DFT (r2SCAN) run on triclinic In₄WO₅ (No. 2) finished: volume of the unit cell = 1286 Å³, number of atoms in the cell = 80, volume per atom = 16.08 Å³
SevenNet-l3i5 (machine-learned potential) run on Ca2Pd2TeSeO12 (C2) finished: volume of the unit cell = 477.6 Å³, number of atoms in the cell = 36, volume per atom = 13.27 Å³
MACE-MPA-0 (machine-learned potential) run on orthorhombic Al₃BP₂As₂ (No. 25) finished: volume of the unit cell (Z = 1) = 157.4 Å³
DFT-PBEsol run on hexagonal LaIrPt (No. 187) finished: volume of the unit cell (3 atoms) = 65.65 Å³